1. HgZnSeTe (Pmm2): PBE volume of the unit cell 119.9 Å³, number of formula units Z 1
2. Cs2MgI3Cl (Immm): HSE06 volume of the unit cell (14 atoms) 591.5 Å³, volume per atom 42.25 Å³
3. Co2NiCu5 (C2/m): PBEsol volume of the conventional unit cell (16 atoms) 176.4 Å³
4. C54 TiSi2 (Fddd): SevenNet-l3i5 (machine-learned potential) volume of the conventional unit cell 340.2 Å³, number of atoms in the cell 24
5. Al2WO6 (P4_2/mnm): HSE06 unit-cell volume (18 atoms) 172.4 Å³, volume per atom 9.580 Å³
6. TaNbW4 (F-43m): SevenNet-0 (machine-learned potential) unit-cell volume (24 atoms) 420.0 Å³
7. MnHfO3 (R3c): PBEsol (remark: not the ground state) unit cell volume (hexagonal axes, Z = 6) 353.1 Å³, volume per atom 11.77 Å³
8. zircon DyVO4: vdW-DF3-opt2 unit cell volume 319.0 Å³, number of formula units Z 4
9. TaGa2Al (I4/mmm): r2SCAN unit cell volume (8 atoms) 123.7 Å³
10. BaLa2ZnS5 (I4/mcm): r2SCAN+rVV10 cell volume 863.3 Å³, number of formula units Z 4
11. TlZnInI2Br4 (C2): PET-OMAD-S+D3(BJ) (machine-learned potential) conventional cell volume (Z = 2) 575.9 Å³, volume per atom 32.00 Å³
12. KHgSb (P6_3/mmc): revPBE volume of the conventional unit cell 229.2 Å³, number of atoms in the cell 6
13. PdAu5Sn2 (Pmm2): PET-OMat-S (machine-learned potential) unit-cell volume (Z = 1) 151.9 Å³
14. Sn4N4At3Br (Fmm2): vdW-DF2 cell volume V 1327 Å³, number of atoms in the cell 48, volume per atom 27.65 Å³
15. LaHfTaN3 (P21/m): r2SCAN unit cell volume (Z = 2) 158.3 Å³
16. Sr2N2Cl (C2/c): HISS unit cell volume 395.3 Å³, number of atoms in the cell 20